DFT results

Crystal & Space group & Theory & Remark & Result \\
\hline
Mg$_3$Ir$_2$Ga intermetallic & Fd$\bar{3}$m & r2SCAN & - & interband ε2 (0.5 eV) 49; interband ε2 (0.75 eV) 35; interband ε2 (1 eV) 30; interband ε2 (1.25 eV) 29; interband ε2 (1.5 eV) 29; interband ε2 (2 eV) 21 \\
tetragonal Al2BiSe4 & P4/nnc & HSE06 & - & theoretical least direct gap 3.06 eV \\
Ag8Pt(BC4N4)7(CN)4 & Cm & PBE0 & - & volume 19 Å³ per atom \\
Y3PdPt2InSn2 & Amm2 & r2SCAN & metallic, and in good metals electrons carry most of the heat & bulk over shear modulus 2.31; longitudinal sound speed 4.28 km/s; transverse sound speed 2.24 km/s; mean sound speed 2.51 km/s; Debye temperature 268 K; minimum lattice thermal conductivity 0.63 W/(m K) \\
Ni2MoO6 & P42/mnm & r²SCAN+U & - & formation energy -1.3 eV per atom \\
P-3m1 Pr2O2Se(0001) on P4/nmm PbBrF(001) & - & r²SCAN+rVV10 & - & work of separation 0.29 J/m²; shortest distance across 3.18 Å; interface dipole -0.06 eV \\
RbBr$_4$ (rubidium bromide) & P1 & G0W0 with the Bethe-Salpeter equation (from r²SCAN) & - & theoretical optical gap by G0W0 and the Bethe-Salpeter equation 2.58 eV; energy of the lowest direct exciton by G0W0 and the Bethe-Salpeter equation 2.61 eV; theoretical binding energy of the exciton that the optical gap counts 1.16 eV \\
Tl$_3$TaTe$_4$ (thallium tantalum telluride) & I$\bar{4}$3m & r2SCAN & - & shear modulus 7 GPa; Young's modulus 18 GPa \\
C8H22I6N2 & P-1 & r²SCAN+rVV10 & - & energy above hull 42 meV/atom; cohesive energy 3.70 eV/atom; density 2.96 g/cm³; formation energy with spin-orbit coupling -0.238 eV/atom \\
HfCo3Al2 & P-3m1 & r2SCAN & - & mean Bader charge (Hf) 1.44 e; mean Bader charge (Co) -1.58 e; mean Bader charge (Al) 1.66 e \\
InSnBr$_3$ (indium tin bromide) & R$\bar{3}$ & MACE-MPA-0 (machine-learned potential) & - & lowest optical phonon at the zone centre (negative if imaginary) 28.31 cm⁻¹ \\
BaNiSi$_2$ (barium nickel silicide) & R3m & PBEsol & without LO-TO splitting & highest zone-center phonon 334 cm⁻¹ \\